Computed values

r²SCAN-L gives HfYAs in P4/nmm a conventional cell volume of 131.6 Å³, a number of atoms in the cell of 6 and a volume per atom of 21.94 Å³.